Computed values

CoS2 [Pnma] by r²SCAN → average Bader volume per Co atom 9.1 Å³, average Bader volume per S atom 17.3 Å³
Pd6CrMo [P4/mmm] by r²SCAN → PDOS(EF) of molybdenum 4d orbitals per eV per atom of Mo 0.90, PDOS(EF) of chromium 3d orbitals per eV per atom of Cr 0.75, PDOS(EF) of palladium 4d orbitals per eV per atom of Pd 0.19
Hg8Cs16I7Br24Cl [Cm] by HSEsol → formation energy -1.36 eV atom⁻¹
BiSn3Ta12 [Pmmm] by r²SCAN → spectral reflectance R(λ) at 450 nm 51 %, spectral reflectance R(λ) at 550 nm 55 %, spectral reflectance R(λ) at 633 nm 56 %, spectral reflectance R(λ) at 650 nm 56 %
α-Zn2BaAs2 by r²SCAN → orientationally averaged static dielectric constant ε(0) 22.7, mean polar optical phonon energy 21 meV, average phonon energy ⟨ħω⟩ 16 meV
Mn2Tb3C6 [P6_3/m] by r²SCAN → one-dimensional r.m.s. amplitude of vibration of terbium atoms at 298 K 0.069 Å, one-dimensional r.m.s. amplitude of vibration of manganese atoms at 298 K 0.066 Å, one-dimensional r.m.s. amplitude of vibration of carbon atoms at 298 K 0.077 Å
AlCu2Co2Ir [Imm2], under 3 GPa pressure by HSE → calculated VBM–CBM gap 0.00 eV
CaSiN2 [Pbca] by r²SCAN → frequency of the highest polar LO mode 1033 cm⁻¹